Calculated properties

Q: What does PBEsol+DMFT give for Mg2RuGa3 (R-3m) (-2% biaxial strain in the (0001) plane)?
A: The electronic specific heat coefficient is 5.088 mJ/(mol K²).